Calculated properties

formula, symmetry, functional, remark, ΔHf [eV per atom]
Sr₂InSbO₆, "C2/m, No. 12", MS2, doubtful: it includes the strain energy of another functional's geometry, -2.38